DFT results

hexagonal Te2Zr in P63mc, No. 186 by DFT-LDA => cell volume V 168.6 Å³, number of atoms in the cell 6
corundum-type O3Ti2 by SevenNet-0 (machine-learned potential) => cell volume V (hexagonal axes) 316.7 Å³, number of atoms in the cell 30, volume per atom 10.56 Å³
orthorhombic AgAu2ScSi2 in Amm2, No. 38 by r²SCAN => cell volume V 210.7 Å³, number of atoms in the cell 12
tetragonal Ca2S3SeSn2 in I4/mmm, No. 139 by PET-MAD-S 1.6 (machine-learned potential) => cell volume V (16 atoms) 396.8 Å³